Simulation summary

Formula, Space group, Functional, Result
hexagonal intermetallic Mn4Cu2Ga3, P-6m2, r2SCAN, formation energy -0.16 eV/atom
hexagonal hafnium copper antimonide (Hf5CuSb3), P6_3/mcm, r2SCAN, bulk modulus 133 GPa